{"compound": "CrCo5", "space_group": "Amm2", "method": "DFT (r2SCAN)", "slope of ln(magnetic moment) vs. ln(volume)": 1.54, "bulk modulus −V(∂P/∂V) [GPa]": 179}
{"compound": "TaMn2Ga5", "space_group": "I4/mmm", "method": "DFT (r2SCAN)", "slope of ln(magnetic moment) vs. ln(volume)": 1.20, "bulk modulus −V(∂P/∂V) [GPa]": 109}
{"compound": "Ti3AgZn4", "space_group": "Pmmm", "method": "DFT (r2SCAN)", "slope of ln(magnetic moment) vs. ln(volume)": 3.50, "bulk modulus −V(∂P/∂V) [GPa]": 111}
{"compound": "Ti6AuIn", "space_group": "Pm-3", "method": "DFT (r2SCAN)", "slope of ln(magnetic moment) vs. ln(volume)": 5.72, "bulk modulus −V(∂P/∂V) [GPa]": 124}
{"compound": "Sc9InAl2", "space_group": "P4/mmm", "method": "DFT (r2SCAN)", "slope of ln(magnetic moment) vs. ln(volume)": 0.47, "bulk modulus −V(∂P/∂V) [GPa]": 65.5}
{"compound": "Zr4TiZn3", "space_group": "P4/mmm", "method": "DFT (r2SCAN)", "slope of ln(magnetic moment) vs. ln(volume)": 0.87, "bulk modulus −V(∂P/∂V) [GPa]": 107}
{"compound": "Ti3V3Sn2", "space_group": "R32", "method": "DFT (r2SCAN)", "slope of ln(magnetic moment) vs. ln(volume)": 2.04}
{"compound": "LaCr3Ti4O12", "space_group": "Im-3", "method": "r2SCAN+U", "slope of ln(magnetic moment) vs. ln(volume)": 0.11, "bulk modulus −V(∂P/∂V) [GPa]": 220}
{"compound": "Zr3NbV8", "space_group": "R3m", "method": "DFT (r2SCAN)", "slope of ln(magnetic moment) vs. ln(volume)": 6.39, "bulk modulus −V(∂P/∂V) [GPa]": 108}
{"compound": "Tb6CoTe2", "space_group": "Pmc21", "method": "r2SCAN+rVV10", "remark": "4f moments left out", "slope of ln(magnetic moment) vs. ln(volume)": 3.66, "bulk modulus −V(∂P/∂V) [GPa]": 60.2}
{"compound": "quaternary Heusler MnFeCoSi", "method": "DFT (r2SCAN)", "slope of ln(magnetic moment) vs. ln(volume)": 0.64, "bulk modulus −V(∂P/∂V) [GPa]": 237}
{"compound": "BiCoRuO6", "space_group": "P312", "method": "r2SCAN+U", "slope of ln(magnetic moment) vs. ln(volume)": -0.94, "bulk modulus −V(∂P/∂V) [GPa]": 123}
{"compound": "NiRh6Cu", "space_group": "C2/m", "method": "DFT (r2SCAN)", "slope of ln(magnetic moment) vs. ln(volume)": 1.90, "bulk modulus −V(∂P/∂V) [GPa]": 253}
{"compound": "YScMgCo", "space_group": "P4mm", "method": "DFT (r2SCAN)", "slope of ln(magnetic moment) vs. ln(volume)": 0.89, "bulk modulus −V(∂P/∂V) [GPa]": 56.6}
{"compound": "CsTi5Te8", "space_group": "C2/m", "method": "r2SCAN+rVV10", "slope of ln(magnetic moment) vs. ln(volume)": 1.11, "bulk modulus −V(∂P/∂V) [GPa]": 41.8}
{"compound": "Ag2Zn2F7", "space_group": "Fd-3m", "method": "DFT (r2SCAN)", "slope of ln(magnetic moment) vs. ln(volume)": 0.06, "bulk modulus −V(∂P/∂V) [GPa]": 101}
{"compound": "CsNi2F6", "space_group": "Fd-3m", "method": "r2SCAN+U", "slope of ln(magnetic moment) vs. ln(volume)": 0.30, "bulk modulus −V(∂P/∂V) [GPa]": 69.1}
{"compound": "In2Rh3O8", "space_group": "C2/m", "method": "DFT (r2SCAN)", "slope of ln(magnetic moment) vs. ln(volume)": 0.13, "bulk modulus −V(∂P/∂V) [GPa]": 170}
{"compound": "FeNi4Zn3", "space_group": "P4/mmm", "method": "DFT (r2SCAN)", "slope of ln(magnetic moment) vs. ln(volume)": 0.95, "bulk modulus −V(∂P/∂V) [GPa]": 165}
{"compound": "Y4InGa3", "space_group": "Pmm2", "method": "DFT (r2SCAN)", "slope of ln(magnetic moment) vs. ln(volume)": -0.34, "bulk modulus −V(∂P/∂V) [GPa]": 69.1}
{"compound": "V5CrAl2", "space_group": "I4/mmm", "method": "DFT (r2SCAN)", "slope of ln(magnetic moment) vs. ln(volume)": 3.82, "bulk modulus −V(∂P/∂V) [GPa]": 155}
{"compound": "YNb2Fe9", "space_group": "R-3m", "method": "DFT (r2SCAN)", "slope of ln(magnetic moment) vs. ln(volume)": 1.06, "bulk modulus −V(∂P/∂V) [GPa]": 150}
{"compound": "ZrCoPtIn", "space_group": "F-43m", "method": "DFT (r2SCAN)", "slope of ln(magnetic moment) vs. ln(volume)": 0.47, "bulk modulus −V(∂P/∂V) [GPa]": 160}
{"compound": "CrFeRh2", "space_group": "Pmmm", "method": "DFT (r2SCAN)", "slope of ln(magnetic moment) vs. ln(volume)": 0.90, "bulk modulus −V(∂P/∂V) [GPa]": 202}
{"compound": "TaCo5Ga4", "space_group": "P4/mmm", "method": "DFT (r2SCAN)", "slope of ln(magnetic moment) vs. ln(volume)": 2.67, "bulk modulus −V(∂P/∂V) [GPa]": 174}
{"compound": "Sc9Sn3C2", "space_group": "P-3m1", "method": "DFT (r2SCAN)", "slope of ln(magnetic moment) vs. ln(volume)": 0.97, "bulk modulus −V(∂P/∂V) [GPa]": 89.1}
{"compound": "Sc2ZrZn3", "space_group": "P-3m1", "method": "DFT (r2SCAN)", "slope of ln(magnetic moment) vs. ln(volume)": 3.96, "bulk modulus −V(∂P/∂V) [GPa]": 90.7}
{"compound": "La2NiPd4As3", "space_group": "P-4m2", "method": "DFT (r2SCAN)", "slope of ln(magnetic moment) vs. ln(volume)": 2.86, "bulk modulus −V(∂P/∂V) [GPa]": 118}
{"compound": "MoMn4Ir", "space_group": "F-43m", "method": "DFT (r2SCAN)", "slope of ln(magnetic moment) vs. ln(volume)": 2.19, "bulk modulus −V(∂P/∂V) [GPa]": 173}
{"compound": "La2MnIr4Ge3", "space_group": "P-4m2", "method": "DFT (r2SCAN)", "slope of ln(magnetic moment) vs. ln(volume)": 0.66, "bulk modulus −V(∂P/∂V) [GPa]": 154}
{"compound": "Sr4Mo3O10", "space_group": "Immm", "method": "r2SCAN+U", "slope of ln(magnetic moment) vs. ln(volume)": 0.68, "bulk modulus −V(∂P/∂V) [GPa]": 161}
{"compound": "MoCoNi6", "space_group": "Amm2", "method": "DFT (r2SCAN)", "slope of ln(magnetic moment) vs. ln(volume)": 1.48, "bulk modulus −V(∂P/∂V) [GPa]": 228}